DFT results

HSE06 predicts that O$_{Sb}$ in cubic Al$_8$SbAs$_7$ (F$\bar{4}$3m, #216) has a zero-phonon line for hole capture in charge state 0 of 1.19 eV, a lattice relaxation energy for hole capture by the 0 charge state of 0.47 eV, a mean phonon energy E$_{ph}$ for capture of a hole by the 0 charge state of 33 meV, a Huang–Rhys factor S (lower bound, hole capture, q = 0) of 14.6, a crossing-point barrier for nonradiative multiphonon hole capture by the center in charge state 0 of 0.27 eV and a PL peak position for radiative hole capture by the 0 charge state of 0.72 eV.
r²SCAN with HSE06 band edges predicts that Hf$_{i}$ in zircon-type hafnium orthosilicate has a zero-phonon energy for electron capture at a centre of charge +4 of 4.08 eV, a mean phonon energy E$_{ph}$ for capture of an electron by the +4 charge state of 52 meV and an emission bandwidth at room temperature for electron capture by a center of charge +4 of 0.78 eV.
r²SCAN with HSE06 band edges predicts that Mn$_{Ta}$ in orthorhombic Ta$_3$NaO$_8$ (Ibam, #72) (site 8j at 0.24 0.26 0) has a zero-phonon line for hole capture in charge state -2 of 2.54 eV, a lattice relaxation energy for hole capture by the -2 charge state of 0.96 eV, a mean phonon energy E$_{ph}$ for capture of a hole by the -2 charge state of 61 meV, a Huang–Rhys factor S (lower bound, hole capture, q = -2) of 15.7, a crossing-point barrier for nonradiative multiphonon hole capture by the center in charge state -2 of 0.65 eV and a PL peak position for radiative hole capture by the -2 charge state of 1.58 eV.
r²SCAN+rVV10 with HSE06 band edges predicts that Al vacancy in CdAl4Sb4S (R3m) (site 3a at 0 0 0.79) has a zero-phonon energy for electron capture at a centre of charge -1 of 0.74 eV, a lattice relaxation energy for electron capture by the -1 charge state of 0.23 eV, a mean phonon energy E$_{ph}$ for capture of an electron by the -1 charge state of 24 meV, a Huang–Rhys factor S (lower bound, electron capture, q = -1) of 9.6, a classical barrier height E$_b$ for radiationless electron capture at defect charge -1 of 0.28 eV and a luminescence peak if a centre of charge -1 captures an electron radiatively of 0.51 eV.
r²SCAN+rVV10 with HSE06 band edges gives Fe$_{i}$ in 2H-tungsten diselenide (P6$_3$/mmc, #194) a zero-phonon line for hole capture in charge state 0 of 1.00 eV, a lattice relaxation energy for hole capture by the 0 charge state of 0.18 eV, a mean phonon energy E$_{ph}$ for capture of a hole by the 0 charge state of 25 meV, a Huang–Rhys factor S (lower bound, hole capture, q = 0) of 7.2, a crossing-point barrier for nonradiative multiphonon hole capture by the center in charge state 0 of 0.92 eV and a PL peak position for radiative hole capture by the 0 charge state of 0.82 eV.
r²SCAN with HSE06 band edges gives P on Si's site in Cu2MgSiSeS3 (Cm) a zero-phonon line for hole capture in charge state 0 of 1.56 eV, a lattice relaxation energy for hole capture by the 0 charge state of 0.39 eV, a mean phonon energy E$_{ph}$ for capture of a hole by the 0 charge state of 31 meV, a Huang–Rhys factor S (lower bound, hole capture, q = 0) of 12.4, a crossing-point barrier for nonradiative multiphonon hole capture by the center in charge state 0 of 0.90 eV and a PL peak position for radiative hole capture by the 0 charge state of 1.18 eV.
r²SCAN with HSE06 band edges predicts that Vac$_{La}$ in monoclinic rubidium lanthanum tungstate (RbLaW$_2$O$_8$) (C2/m, #12) (remark: further charges may be stable) has a zero-phonon energy for electron capture at a centre of charge -2 of 3.48 eV, a lattice relaxation energy for electron capture by the -2 charge state of 1.32 eV, a mean phonon energy E$_{ph}$ for capture of an electron by the -2 charge state of 60 meV, a Huang–Rhys factor S (lower bound, electron capture, q = -2) of 22.0, a classical barrier height E$_b$ for radiationless electron capture at defect charge -2 of 0.88 eV and a luminescence peak if a centre of charge -2 captures an electron radiatively of 2.16 eV.
r²SCAN+rVV10 with HSE06 band edges gives Ni$_{Cd}$ in zinc-blende cadmium telluride (remark: further charges may be stable) a zero-phonon line for hole capture in charge state -1 of 1.16 eV, a lattice relaxation energy for hole capture by the -1 charge state of 0.15 eV, a mean phonon energy E$_{ph}$ for capture of a hole by the -1 charge state of 12 meV, a Huang–Rhys factor S (lower bound, hole capture, q = -1) of 12.6, a crossing-point barrier for nonradiative multiphonon hole capture by the center in charge state -1 of 1.65 eV and a PL peak position for radiative hole capture by the -1 charge state of 1.01 eV.
r²SCAN with HSE06 band edges gives Zr$_{La}$ in monoclinic Ag$_5$LaBa$_2$S$_6$ (C2/m, #12) (remark: further charges may be stable) a zero-phonon line for hole capture in charge state 0 of 1.62 eV, a lattice relaxation energy for hole capture by the 0 charge state of 0.39 eV, a mean phonon energy E$_{ph}$ for capture of a hole by the 0 charge state of 28 meV, a Huang–Rhys factor S (lower bound, hole capture, q = 0) of 14.2, a crossing-point barrier for nonradiative multiphonon hole capture by the center in charge state 0 of 0.96 eV and a PL peak position for radiative hole capture by the 0 charge state of 1.23 eV.
r²SCAN with HSE06 band edges predicts that H$_{i}$ in orthorhombic Sn$_7$TiO$_{16}$ (Immm, #71) (remark: further charges may be stable) has a zero-phonon line for hole capture in charge state 0 of 2.81 eV, a lattice relaxation energy for hole capture by the 0 charge state of 0.77 eV, a mean phonon energy E$_{ph}$ for capture of a hole by the 0 charge state of 77 meV, a Huang–Rhys factor S (lower bound, hole capture, q = 0) of 10.0, a crossing-point barrier for nonradiative multiphonon hole capture by the center in charge state 0 of 1.34 eV and a PL peak position for radiative hole capture by the 0 charge state of 2.03 eV.
r²SCAN with HSE06 band edges predicts that Co$_{Ca}$ in tetragonal Ca$_4$AsPO (I4mm, #107) (site 4b at 0 0.5 0.17) (remark: further charges may be stable) has a zero-phonon energy for electron capture at a centre of charge 0 of 1.05 eV, a lattice relaxation energy for electron capture by the 0 charge state of 0.49 eV, a mean phonon energy E$_{ph}$ for capture of an electron by the 0 charge state of 38 meV, a Huang–Rhys factor S (lower bound, electron capture, q = 0) of 12.8, a classical barrier height E$_b$ for radiationless electron capture at defect charge 0 of 0.16 eV and a luminescence peak if a centre of charge 0 captures an electron radiatively of 0.56 eV.
r²SCAN+rVV10 with HSE06 band edges predicts that H vacancy in C9H7NO4Zn (C2/c) (site 8f at 0.23 0.17 0.12) has a zero-phonon line for hole capture in charge state 0 of 2.35 eV, a lattice relaxation energy for hole capture by the 0 charge state of 1.93 eV, a mean phonon energy E$_{ph}$ for capture of a hole by the 0 charge state of 28 meV, a Huang–Rhys factor S (lower bound, hole capture, q = 0) of 69.5 and a crossing-point barrier for nonradiative multiphonon hole capture by the center in charge state 0 of 0.02 eV.
r²SCAN+rVV10 with HSE06 band edges gives Vac$_{In}$ in cubic AlIn$_7$P$_8$ (F$\bar{4}$3m, #216) (site 4a at 0 0 0) (remark: further charges may be stable) a zero-phonon line for hole capture in charge state 0 of 1.38 eV, a lattice relaxation energy for hole capture by the 0 charge state of 0.24 eV, a mean phonon energy E$_{ph}$ for capture of a hole by the 0 charge state of 23 meV and a PL peak position for radiative hole capture by the 0 charge state of 1.15 eV.
r²SCAN+rVV10 with HSE06 band edges gives interstitial Ru in alpha-GeTe (R3m) a zero-phonon line for hole capture in charge state -1 of 0.37 eV, a lattice relaxation energy for hole capture by the -1 charge state of 0.14 eV, a mean phonon energy E$_{ph}$ for capture of a hole by the -1 charge state of 12 meV, a Huang–Rhys factor S (lower bound, hole capture, q = -1) of 11.4, a crossing-point barrier for nonradiative multiphonon hole capture by the center in charge state -1 of 0.09 eV and a PL peak position for radiative hole capture by the -1 charge state of 0.23 eV.
r²SCAN+rVV10 with HSE06 band edges gives V on Sc's site in ScI3 (R-3) a zero-phonon energy for electron capture at a centre of charge 0 of 1.57 eV, a lattice relaxation energy for electron capture by the 0 charge state of 0.28 eV, a mean phonon energy E$_{ph}$ for capture of an electron by the 0 charge state of 20 meV, a Huang–Rhys factor S (lower bound, electron capture, q = 0) of 13.9, a classical barrier height E$_b$ for radiationless electron capture at defect charge 0 of 1.47 eV and a luminescence peak if a centre of charge 0 captures an electron radiatively of 1.29 eV.
r²SCAN with HSE06 band edges gives Y vacancy in La2YRhO6 (P21/c) (remark: further charges may be stable) a zero-phonon energy for electron capture at a centre of charge -2 of 2.63 eV, a lattice relaxation energy for electron capture by the -2 charge state of 0.61 eV, a mean phonon energy E$_{ph}$ for capture of an electron by the -2 charge state of 68 meV, a Huang–Rhys factor S (lower bound, electron capture, q = -2) of 9.0, a classical barrier height E$_b$ for radiationless electron capture at defect charge -2 of 1.67 eV and a luminescence peak if a centre of charge -2 captures an electron radiatively of 2.02 eV.